{"formula": "monoclinic arsenic telluride", "case": "substitutional Sn on the As site, 4i site at (0.29, 0, 0.86), under the growth conditions most favorable for the defect", "xc": "r²SCAN+rVV10 with HSE06 band edges", "formation energy with Fermi level in mid gap [eV]": 0.37}